Calculations on SrCr2P2 [I4/mmm] with r2SCAN yield a unit cell volume (10 atoms) of 188.7 Å³.
Calculations on Y2GaPb2As [Amm2] with PBE yield a unit-cell volume of 309.8 Å³ and a number of atoms in the cell of 12.
With LDA, we obtain for trigonal HfSnSe$_4$ [P$\bar{3}$m1] a unit cell volume of 145.8 Å³ and a number of atoms in the cell of 6.
Calculations on orthorhombic Fe$_3$PdPt$_3$Ni$_5$ [Pmmm] with EAM (force field) (remark: doubtful: it relaxed to a cell whose proportions differ from the given one's by over 8%) yield a unit-cell volume (12 atoms) of 145.4 Å³ and a volume per atom of 12.12 Å³.
With r2SCAN, we obtain for monoclinic Sc$_2$Pd$_3$Cu$_2$ [C2/m] a cell volume V (14 atoms) of 215.7 Å³.
Calculations on trigonal Fe$_2$AlN$_3$ [P3m1] with r2SCAN+rVV10 yield a cell volume V (6 atoms) of 64.68 Å³.
With r2SCAN+U, we obtain for hexagonal NiO [P6$_3$/mmc] a unit cell volume of 36.92 Å³, a number of formula units Z of 2 and a volume per atom of 9.230 Å³.
Calculations on PtPdGeSi [Pm] with r2SCAN yield a cell volume (8 atoms) of 125.2 Å³.
Calculations on monoclinic Na$_3$LiH$_8$N$_4$ [C2] with PET-OMAD-S (machine-learned potential) yield a cell volume of 336.3 Å³, a number of atoms in the cell of 32 and a volume per atom of 10.51 Å³.
With rVV10, we obtain for tetragonal In$_2$AlGaS$_4$ [I$\bar{4}$2m] a volume of the conventional unit cell of 382.1 Å³ and a number of formula units Z of 2.
Calculations on monoclinic BiGaO$_3$ [C2/m] with PBE yield a unit cell volume (Z = 4) of 276.8 Å³.
Calculations on Ti2S [P63/mmc] with PET-OMAD-S (machine-learned potential) yield a conventional cell volume of 92.92 Å³ and a number of atoms in the cell of 6.
Calculations on cubic MgInGa$_4$O$_8$ [F$\bar{4}$3m] with r2SCAN yield a volume of the unit cell (56 atoms) of 624.4 Å³.
Calculations on GeO2 [P6422] with rigid-ion Morse (force field) yield a volume of the conventional unit cell of 153.8 Å³ and a number of formula units Z of 3.
With r2SCAN, we obtain for monoclinic Cs$_8$USn$_7$I$_8$O$_{48}$ [C2] a unit cell volume (Z = 2) of 2714 Å³.
Calculations on hexagonal NbC [P$\bar{6}$m2] with LDA yield a unit cell volume of 22.36 Å³, a number of formula units Z of 1 and a volume per atom of 11.18 Å³.